Computed values

When Rb3NaAu2Bi2 (#6) is calculated with r2SCAN+rVV10, the unit cell volume is 281.8 Å³ and the number of formula units Z is 1.
We ran HSE06+D3 on C8H9ClN2O3 (#2) and found that its unit cell volume is 472.5 Å³ and its number of atoms in the cell is 46.